{"compound": "Ti2MoN3", "space_group": "P-3m1", "method": "PBE", "volume of the unit cell (6 atoms) [Å³]": 58.44}
{"compound": "MnGeS2", "space_group": "C2/m", "method": "PET-OMat-S (machine-learned potential)", "cell volume V [Å³]": 149.0, "number of formula units Z": 2}
{"compound": "LiZn", "space_group": "Fd-3m", "method": "PBE", "unit cell volume [Å³]": 234.4, "number of formula units Z": 8}
{"compound": "KCu3S2", "space_group": "P63/mmc", "method": "HSE06", "unit cell volume (12 atoms) [Å³]": 320.0, "volume per atom [Å³]": 26.67}